DFT results

orthorhombic LiNaCs₂Se₂ (Ibam, #72) was studied in r2SCAN+rVV10, where its average Bader volume of Cs equals 39.0 Å³, its average Bader volume of Na equals 9.6 Å³, its average Bader volume of Li equals 4.1 Å³ and its average Bader volume of Se equals 45.8 Å³.
Within r2SCAN, tetragonal BiAuNb (I4/mmm, #139) is found to have an average Bader volume of Nb of 16.1 Å³, an average Bader volume of Au of 23.3 Å³ and an average Bader volume of Bi of 26.5 Å³.
Within r2SCAN+rVV10, monoclinic ScCl₅ (P2/m, #10) is found to have an average Bader volume of Sc of 9.6 Å³ and an average Bader volume of Cl of 29.3 Å³.
Within r2SCAN, tetragonal NiCoHf₄ (I422, #97) is found to have an average Bader volume of Hf of 17.6 Å³, an average Bader volume of Co of 18.7 Å³ and an average Bader volume of Ni of 18.4 Å³.
tetragonal Sn₄Pt₃IrBa₂ (P4̄m2, #115) was studied in r2SCAN, where its average Bader volume of Ba equals 25.1 Å³, its average Bader volume of Ir equals 25.5 Å³, its average Bader volume of Pt equals 26.8 Å³ and its average Bader volume of Sn equals 20.9 Å³.
Nb10Ge6C (P-31m) was studied in r2SCAN, where its average Bader volume of Nb equals 14.8 Å³, its average Bader volume of Ge equals 18.5 Å³ and its average Bader volume of C equals 11.6 Å³.
Within r2SCAN, tetragonal Ti₂Na₂Sb₂O (I4/mmm, #139) is found to have an average Bader volume of Na of 9.8 Å³, an average Bader volume of Ti of 11.0 Å³, an average Bader volume of Sb of 44.3 Å³ and an average Bader volume of O of 13.1 Å³.
BaBiIO6 (P312) was studied in r2SCAN, where its average Bader volume of Ba equals 27.0 Å³, its average Bader volume of Bi equals 19.7 Å³, its average Bader volume of I equals 8.6 Å³ and its average Bader volume of O equals 16.8 Å³.
NbVSe4 (P2/m) was studied in r2SCAN+rVV10, where its average Bader volume of Nb equals 13.0 Å³, its average Bader volume of V equals 10.0 Å³ and its average Bader volume of Se equals 27.3 Å³.
ScMgNiGa (F-43m) was studied in r2SCAN, where its average Bader volume of Sc equals 11.3 Å³, its average Bader volume of Mg equals 5.7 Å³, its average Bader volume of Ni equals 22.6 Å³ and its average Bader volume of Ga equals 25.3 Å³.
BaSi2O2N2 (Pbcn) was studied in r2SCAN, where its average Bader volume of Ba equals 23.1 Å³, its average Bader volume of Si equals 3.0 Å³, its average Bader volume of O equals 15.8 Å³ and its average Bader volume of N equals 16.0 Å³.
Within r2SCAN, orthorhombic Ga₂IrSr (Cmcm, #63) is found to have an average Bader volume of Sr of 19.6 Å³, an average Bader volume of Ir of 26.5 Å³ and an average Bader volume of Ga of 19.9 Å³.